DFT (r2SCAN) gives NiGe2 (nickel germanide) [No. 12] (uniaxial [100] strain of -1.5%) a V/N of 14.9 Å³/atom.
DFT (r2SCAN) gives ZrMnGe2 (zirconium manganese germanide) [No. 129] an unscreened plasma frequency of 2.28 eV, a Fermi velocity vF (rms) of 3.21 ×10⁵ m/s, a ρλ of 33.3 ×10⁻¹⁶ Ω m², a minimum plasma frequency of 2.16 eV, an ωp,max of 2.34 eV and a ρ0λ along the best axis of 32.0 ×10⁻¹⁶ Ω m².
hybrid DFT (HSE06) predicts that Bi2NiOsO8 (bismuth nickel osmium oxide) [No. 2] has a theoretical lowest direct bandgap of 0.19 eV.
WC predicts that a neutral Ba vacancy defect (VBa) in Ba-Cu compound BaCu [No. 166] (28-atom supercell) (remark: doubtful: the average over energy may be far from the value at the Fermi level itself, and can even change the other way) has a DOS near EF (about ±0.4 eV) of 0.655 states/eV per atom.